Compound; Symmetry; System; Theory; Remark; Result
Mg₂SbP₃; Cmc2₁, no. 36; -; r²SCAN; -; bulk modulus B0 58 GPa
cubic ScPt₃(100) deposited on cubic PbTiO₃(100); -; -; r2SCAN+rVV10; -; "shortest nearest-neighbor distance across the interface 2.03 Å; dipole-induced potential shift at the interface 1.81 eV"
Ga₂Li; Imma, no. 74; (010) face, differently terminated; r²SCAN; -; surface energy per unit area 0.58 J/m^2
BaNi2(PO4)2; R-3; at 300 K; r2SCAN+U; -; "κ-weighted median phonon group velocity for transport along the least conductive direction 1.9 km s⁻¹; median lifetime of phonons carrying heat along the worst-conducting direction 14 ps"
Au₃Pd₃Sc₂; R32, no. 155; -; r²SCAN; -; "3d orbital population per Sc atom (occupied states) 1.8; mean energy of the filled scandium 3d states measured from the Fermi level -2.59 eV; 4d orbital population per Pd atom (occupied states) 9.4; mean energy of the filled palladium 4d states measured from the Fermi level -2.88 eV; 5d orbital population per Au atom (occupied states) 9.7; mean energy of the filled gold 5d states measured from the Fermi level -4.75 eV"
Al₃RuY₃Si₂; P-62m, no. 189; -; r²SCAN; -; "stiffness matrix element C11 171 GPa; stiffness matrix element C12 41.0 GPa; stiffness matrix element C13 72.7 GPa; stiffness matrix element C33 201 GPa; stiffness matrix element C44 99.1 GPa"
SnZr₂Sb₃; P-4m2, no. 115; -; r²SCAN; -; "Drude plasma energy ħΩ_p 3.34 eV; √⟨v_F²⟩ 5.64 ×10⁵ m/s; figure of merit ρ0λ 27.0 ×10⁻¹⁶ Ω m²; lowest plasma frequency ωp 1.79 eV; maximum plasma frequency 3.90 eV; electrical resistivity times electron mean free path (ρ·λ) for transport along the best axis 20.6 ×10⁻¹⁶ Ω m²"
Pt₅Ni₂₄; I-43m, no. 217; -; r²SCAN; -; "average Bader volume of Ni 10.4 Å^3; average Bader volume of Pt 16.7 Å^3"
AlAu₇Ag₄; P-3m1, no. 164; -; r²SCAN; -; mean imaginary part of the interband dielectric function from 800 to 2500 nm 33
Ta₄N₅; I4/m, no. 87; B(N) (5-fold site), substituted fraction x = 1/20; MACE-MPA-0 (machine-learned potential); -; ΔE_sub 1.08 eV
ZnRu₂Mo; P4/mmm, no. 123; -; r²SCAN; -; "average Bader volume of Mo 12.9 Å^3; average Bader volume of Ru 16.1 Å^3; average Bader volume of Zn 11.0 Å^3"
HfP₂O₆F₂; P-3m1, no. 164; -; DD-RSH-CAM; -; theoretical lowest direct bandgap 9.358 eV
SnTiRh₂; I4/mmm, no. 139; -; rev-vdW-DF2; -; formation energy per atom -0.73 eV per atom
Hg₀.₄₃₇₅Zn₀.₅₆₂₅S₀.₂₅Te₀.₇₅/MgS heterostructure, pseudomorphic on Zn₀.₅₂Cd₀.₄₈Se(001); -; -; HSE06 + SOC; -; "conduction band lineup (MgS measured from Hg₀.₄₃₇₅Zn₀.₅₆₂₅S₀.₂₅Te₀.₇₅) 1.31 eV; valence band lineup (Hg₀.₄₃₇₅Zn₀.₅₆₂₅S₀.₂₅Te₀.₇₅ measured from MgS) 2.39 eV; theoretical bandgap of Hg₀.₄₃₇₅Zn₀.₅₆₂₅S₀.₂₅Te₀.₇₅ 0.589 eV; theoretical bandgap of MgS 4.29 eV"
tetragonal inverse spinel SnMg₂O₄; -; -; r²SCAN; -; "EFG Vzz (Sn) -4.43 ×10²¹ V/m²; Sn-site field-gradient asymmetry parameter 0.96"
CaV2O5; Pmmn; -; BEEF-vdW; not the ground state; net magnetic moment μ 0.25 Bohr magnetons per atom
B₄₀Mo₃₁W₁₉Si₁₀ glass; -; -; r²SCAN; a learned potential made the glass; "harmonic vibrational heat capacity per unit mass at 100 K 0.128 kJ/(kg K); harmonic vibrational heat capacity per unit mass at 150 K 0.182 kJ/(kg K); harmonic vibrational heat capacity per unit mass at 200 K 0.222 kJ/(kg K); harmonic vibrational heat capacity per unit mass at 250 K 0.251 kJ/(kg K); harmonic vibrational heat capacity per unit mass at 300 K 0.272 kJ/(kg K); harmonic vibrational heat capacity per unit mass at 400 K 0.298 kJ/(kg K)"
TeSe₂; P2₁, no. 4; -; r2SCAN+rVV10; -; "average Bader volume of Te 34.9 Å^3; average Bader volume of Se 29.2 Å^3"
KRaEuWO6; F-43m; -; r²SCAN; -; theoretical bandgap 0.46 eV
CdCN2; R-3m; In on Cd's site; r2SCAN with HSE06 band edges; -; "trap level Et − Ev (1+/1-) 2.64 eV; trap depth Ec − Et (1+/1-) 0.99 eV"
MoSi₂–CdSe(0001) interface; -; -; r²SCAN; -; interfacial energy 1.66 J/m^2
Au₂SeS; Cm, no. 8; -; r2SCAN+rVV10; -; "nearest-neighbour bond length d(Au–S) 2.31 Å; nearest-neighbour bond length d(Au–Se) 2.42 Å"
Pd₆BaSb₄; P-6m2, no. 187; -; r²SCAN; -; "Drude plasma energy ħΩ_p 3.83 eV; √⟨v_F²⟩ 5.08 ×10⁵ m/s; figure of merit ρ0λ 18.1 ×10⁻¹⁶ Ω m²; lowest plasma frequency ωp 3.51 eV; maximum plasma frequency 4.40 eV; electrical resistivity times electron mean free path (ρ·λ) for transport along the best axis 13.8 ×10⁻¹⁶ Ω m²"
InKCl₃; R-3, no. 148; -; GGA-PBEsol; -; lowest optical-branch frequency at the BZ center (negative for an imaginary mode) 53.43 cm^-1
EuMn2O8; P-3m1; -; r2SCAN+rVV10; -; "5d orbital population per Eu atom (occupied states) 0.9; mean energy of the filled europium 5d states measured from the Fermi level -4.65 eV; 4f orbital population per Eu atom (occupied states) 6.4; mean energy of the filled europium 4f states measured from the Fermi level -0.67 eV; 3d orbital population per Mn atom (occupied states) 4.7; mean energy of the filled manganese 3d states measured from the Fermi level -5.95 eV"
PtFeMg₂O₆; R3, no. 146; -; HSE; -; theoretical bandgap 0.00 eV
Al₂Ir₃Hf; P4/mmm, no. 123; -; r²SCAN; -; "unscreened free-carrier plasma energy ħω_p 5.90 eV; unscreened plasma energy (minimum over polarisation directions) 5.64 eV; position of the lowest plasmon resonance 23.39 eV; opaque-surface solar absorptance α_sol 47 %; daylight transmission at 10 nm thickness 25 %; hyperbolic bandwidth 0.00 eV"
ScYCa₄Se₆; C2/m, no. 12; -; r²SCAN; -; atomic volume 24.4 A^3/atom
TaLi₅O₅; C2/c, no. 15; electron carriers; HSE06 + SOC; -; "Seebeck coefficient at 900 K and a carrier concentration of 1e+18 cm⁻³ -602 μV K⁻¹; Seebeck coefficient at 900 K and a carrier concentration of 1e+19 cm⁻³ -405 μV K⁻¹; Seebeck coefficient at 900 K and a carrier concentration of 1e+20 cm⁻³ -214 μV K⁻¹; Seebeck coefficient at 900 K and a carrier concentration of 1e+21 cm⁻³ -71 μV K⁻¹"
sarcopside Fe₃P₂O₈; P2₁/c, no. 14; -; r2SCAN+U; without scattering by spins; "lattice thermal conductivity along the a axis at 300 K from the Boltzmann transport equation with r2SCAN+U 4.56 W/(m K); lattice thermal conductivity along the b axis at 300 K (BTE, r2SCAN+U) 5.03 W/(m K); r²SCAN+U Boltzmann transport lattice thermal conductivity κ_lat along [001] at 300 K 4.03 W/(m K); largest eigenvalue of κ_lat (r2SCAN+U, phonon BTE, T = 300 K) 5.13 W/(m K); κl,avg (300 K, isotopically pure, BTE, r²SCAN+U) 4.54 W/(m K)"
Ca5Bi2Sb2; Cmce; -; r2SCAN+rVV10; -; "Drude plasma energy ħΩ_p 0.89 eV; √⟨v_F²⟩ 1.99 ×10⁵ m/s; figure of merit ρ0λ 147 ×10⁻¹⁶ Ω m²; lowest plasma frequency ωp 0.38 eV; maximum plasma frequency 1.12 eV; electrical resistivity times electron mean free path (ρ·λ) for transport along the best axis 97.6 ×10⁻¹⁶ Ω m²"
SnO; Pca2₁, no. 29; -; r2SCAN+rVV10; -; "spontaneous polarization 69.7 μC/cm2; upper bound on the polarization switching barrier 31.1 meV per atom; polar double-well depth (upper bound) -20.2 meV per atom; upper limit of the intrinsic coercive field 9.0 MV/cm; total-energy difference E(nonpolar reference) − E(polar) 31.1 meV per atom"